Compound, Space group, Theory, Remark, Pugh ratio (K/G), Longitudinal speed of sound [km/s], Transverse elastic wave velocity vt [km/s], Average elastic wave velocity vm [km/s], Debye temperature [K], Amorphous limit of the lattice thermal conductivity [W/mK]
Ta2As, Pnnm, DFT (r2SCAN), "metallic, and in good metals electrons carry most of the heat", 2.09, 4.90, 2.65, 2.96, 343, 0.86
La4AsP2S, Imma, r2SCAN+rVV10, "metallic, and in good metals electrons carry most of the heat", 1.67, 5.09, 2.94, 3.26, 322, 0.67
Zr2FeRu5B2, P4/mbm, DFT (r2SCAN), "metallic, and in good metals electrons carry most of the heat", 1.90, 6.61, 3.68, 4.10, 516, 1.4
iron(III) antimonate, "Cmmm, no. 65", r2SCAN+U, -, 1.97, 7.53, 4.14, 4.62, 616, 1.8
AlZn11Zr, "C2/m, no. 12", DFT (r2SCAN), "metallic, and in good metals electrons carry most of the heat", 1.66, 5.11, 2.96, 3.28, 398, 1.0
AgMgY3, "Cmcm, no. 63", DFT (r2SCAN), "metallic, and in good metals electrons carry most of the heat", 1.98, 4.15, 2.28, 2.54, 251, 0.53
C8H12N6NiO6, "P21/c, no. 14", r2SCAN+rVV10, -, 3.42, 4.23, 1.94, 2.18, 305, 0.99
GeN2SnY4, "P-6m2, no. 187", DFT (r2SCAN), "metallic, and in good metals electrons carry most of the heat", 1.67, 5.61, 3.24, 3.59, 394, 0.91
IrNi2PtRh4, "P4/mmm, no. 123", DFT (r2SCAN), "metallic, and in good metals electrons carry most of the heat", 2.00, 5.44, 2.98, 3.32, 417, 1.1
GeSi2V5, "I4/mcm, no. 140", DFT (r2SCAN), "metallic, and in good metals electrons carry most of the heat", 1.55, 7.80, 4.59, 5.09, 640, 1.7
Ag2Mg9Y3, "Immm, no. 71", DFT (r2SCAN), "metallic, and in good metals electrons carry most of the heat", 2.90, 4.47, 2.18, 2.45, 253, 0.59
S6ScY5, "C2/m, no. 12", DFT (r2SCAN), "metallic, and in good metals electrons carry most of the heat", 2.04, 6.00, 3.27, 3.65, 396, 0.93
Mg3PtY3Zn2, "P-62m, no. 189", DFT (r2SCAN), "metallic, and in good metals electrons carry most of the heat", 2.49, 4.29, 2.19, 2.46, 260, 0.61
PtSc2Y, "Cmcm, no. 63", DFT (r2SCAN), "metallic, and in good metals electrons carry most of the heat", 2.84, 4.03, 1.97, 2.21, 229, 0.53
GeMg2Pt3, "P63/mmc, no. 194", DFT (r2SCAN), "metallic, and in good metals electrons carry most of the heat", 2.78, 4.44, 2.19, 2.46, 288, 0.76
LiFePO4, Cmcm, r2SCAN+U, -, 2.10, 7.22, 3.90, 4.35, 598, 1.8
IrNi2Sc3Sn3, "P-62m, no. 189", DFT (r2SCAN), "metallic, and in good metals electrons carry most of the heat", 2.35, 4.84, 2.52, 2.82, 319, 0.79
Ag4Se5Sn, "I4/m, no. 87", DFT (r2SCAN), "metallic, and in good metals electrons carry most of the heat", 2.67, 3.62, 1.81, 2.03, 216, 0.52
AgIn, "P21/m, no. 11", DFT (r2SCAN), "metallic, and in good metals electrons carry most of the heat", 4.17, 3.12, 1.33, 1.50, 162, 0.42
C8H22CeCl3O3, "P-1, no. 2", r2SCAN+rVV10, -, 2.14, 3.21, 1.72, 1.92, 265, 0.79
Zr2W4Al3C3, C2/c, DFT (r2SCAN), "metallic, and in good metals electrons carry most of the heat", 1.65, 6.03, 3.49, 3.87, 477, 1.2
Rb2Pb4O7, P-1, DFT (r2SCAN), -, 2.11, 2.96, 1.59, 1.78, 198, 0.48
BaLa2MnN4, "Cmcm, no. 63", DFT (r2SCAN), "metallic, and in good metals electrons carry most of the heat", 2.16, 5.13, 2.74, 3.06, 350, 0.87
Ca2GaNSr, "P4/mmm, no. 123", r2SCAN+rVV10, "metallic, and in good metals electrons carry most of the heat", 1.42, 5.35, 3.22, 3.57, 366, 0.78